compound	space group	case	theory	remark	result
Rb₂Ce₂PuS₆	No. 12	-	r²SCAN+rVV10	-	sizes of spin moments (with spin-orbit coupling, Ce) 0.66 μB; sizes of spin moments (with spin-orbit coupling, Pu) 4.36 μB; net spin moment (with spin-orbit coupling) 5.82 μB per formula unit
VO(PO4)	P4/n	carriers: holes	PBEsol, with the gap widened to HSE06's	-	electronic permittivity with the gap widened to HSE06's 4.0; static permittivity with the gap widened to HSE06's 12.1
FeCd₂Ag	No. 123	+2% biaxial strain in the (001) plane	r2SCAN meta-GGA	doubtful: the differences between the cells may be largely numerical noise or rounding	lowest optical phonon at the zone centre (negative if imaginary) 70.66 cm⁻¹
Cs₂MgAuAs	No. 129	-	HSE06 hybrid DFT	-	calculated band gap 1.13 eV
scheelite-type PbWO4	I41/a	-	DFT (PBEsol)	-	elastic constant C33 95.31 GPa; elastic constant C44 23.09 GPa; Poisson's ratio (Hill average) 0.349; longitudinal speed of sound in a polycrystal 3.566 km/s; transverse speed of sound in a polycrystal 1.716 km/s; elastic Debye temperature 233.8 K
film of SiO₂(101̄0) (P3₂21) on Sr₃BiN(110) (Pm3̄m)	-	-	r²SCAN+rVV10	-	shortest distance across 1.67 Å; interface dipole 4.86 eV
NiAs-type CoS	No. 194	-	r2SCAN meta-GGA	-	wavelength (dip in reflectance) 670 nm; reflectance (dip in reflectance) 44 %
ZrH₂(101) (I4/mmm) contact on Cu₂CdSiTe₄(103) (I4̄2m)	-	-	r²SCAN+rVV10 with HSE06 band edges	this method failed a lab check: a barrier's change between two metals on one substrate	electron barrier 0.340 eV; hole barrier 0.800 eV
PtI₂	No. 53	-	r2SCAN meta-GGA	-	bulk modulus 7 GPa
AgCd₂AlTe₄	No. 121	Ag vacancy	HSE06 hybrid DFT	-	transition level above valence band (0/-1) 0.06 eV; transition level below conduction band (0/-1) 1.77 eV
Ni4B3	C2/c	-	r2SCAN meta-GGA	-	permittivity at 633 nm (ε1) 0.80; permittivity at 633 nm (ε2) 22
Ca₂AgScSe₄	No. 10	-	r2SCAN meta-GGA	-	gap slope with pressure -39.8 meV/GPa; calculated gap slope with log volume 2.42 eV; calculated least direct gap slope with log volume 1.27 eV; hydrostatic bulk modulus 60.9 GPa
YCd₂SbO₆	No. 146	on the lattice of YCd2BiO6	HISS	-	calculated smallest direct gap 4.299 eV
Fe12NiPd3	Pm-3m	-	r2SCAN meta-GGA	-	volume 12.6 Å³/atom
majindeite (Mg₂Mo₃O₈)	-	-	perturbation theory (r²SCAN+U)	-	electronic permittivity, as AMSET was given it 5.5
Li2MnNpO6	P1	-	r²SCAN+U	-	nearest neighbours (Np–O) 1.89 Å; nearest neighbours (Mn–O) 1.90 Å; nearest neighbours (Li–O) 1.95 Å